Computed values

compound & space group & theory & remark & magnetic moment per formula unit [μB] \\
\hline
Na2LiVO3 & Pnnm & PBE+U & - & 0.00 \\
Pd₂RbTe₂ & I4/mmm, No. 139 & r2SCAN+rVV10 & - & 0.00 \\
H₃NTi₂ & P3̄m1, No. 164 & DFT-r2SCAN & - & 0.00 \\
Au₂BiGaNd₂ & P6̄m2, No. 187 & DFT-r2SCAN & another spin order may be lower & 7.31 \\
Cl₁₈Cs₂Gd₇Si & R3̄, No. 148 & r2SCAN+rVV10 & - & 8.00 \\
Ga₄In₂N₈SnZn & P4̄, No. 81 & DFT-r2SCAN & - & 0.00 \\
Yb(SeO3)Cl & Pnma & DFT-r2SCAN & - & 0.00 \\
CdLi₂Mg & F4̄3m, No. 216 & DFT-r2SCAN & - & 0.00 \\
BaMoO₈P₂ & C2/m, No. 12 & r2SCAN+U & - & 0.00 \\
SeSiTa & P4/nmm, No. 129 & DFT-r2SCAN & - & 0.00 \\
Y2Rh3Ga & R-3m & DFT-r2SCAN & - & 0.00 \\
BeSiTa₄ & P4/nbm, No. 125 & DFT-PBE & - & 0.00 \\
CuGaMnS₂Se & P1, No. 1 & DFT-HSE06 & not the ground state & 5.00 \\
GeSiTe₃ & P3̄1m, No. 162 & r2SCAN+D4 & - & 0.00 \\
Fe₂LiNaSe₄ & I4̄, No. 82 & r2SCAN+rVV10 & - & 0.00 \\
Na3Mn2O4 & Fddd & PBE+U & another spin order may be lower & 9.0 \\
HfPtTe₆V & P3m1, No. 156 & PBE+D3(BJ) & another spin order may be lower & 1.49 \\
Co₁₂Ga₃Ta & P4/mmm, No. 123 & DFT-PBE & another spin order may be lower & 13.6 \\
I₆MnSr₂ & P3̄1m, No. 162 & r2SCAN+rVV10 & another spin order may be lower & 5.00 \\
Co₃Si₅ & I4/m, No. 87 & DFT-r2SCAN & the magnetic order is undecided & 0.3 \\
Bi₄CaTi₃ & P3̄m1, No. 164 & DFT-r2SCAN & the magnetic order is undecided & 3.27 \\
NaPb₂Rh & Cmcm, No. 63 & DFT-r2SCAN & - & 0.00 \\
ThN2 & Pa-3 & DFT-r2SCAN & - & 0.00 \\
CuGd₃O₆ & P1̄, No. 2 & DFT-HSE06 & other calculations of this phase find no net moment & 21.0 \\
Bi₂O₅Th & R3̄m, No. 166 & DFT-r2SCAN & - & 0.00 \\
Hf₃NPt & P4/nmm, No. 129 & DFT-r2SCAN & - & 0.00 \\
rubidium tetraselenotungstate & C2/m, No. 12 & DFT-PBE & - & 0.00 \\
RuCuPtAl & F-43m & r2SCAN+SOC & doubtful; another spin order may be lower & 1.11 \\
CaCd₂Co₉ & P4/mbm, No. 127 & DFT-PBE & another spin order may be lower & 13.70 \\
AlCl₈Li₅ & Cmmm, No. 65 & DFT-r2SCAN & - & 0.00 \\
CMn₂Si₂Zr₂ & C2/m, No. 12 & DFT-r2SCAN & - & 0.00 \\
FeCo8Ni3 & P-31m & DFT-r2SCAN & another spin order may be lower & 19.39 \\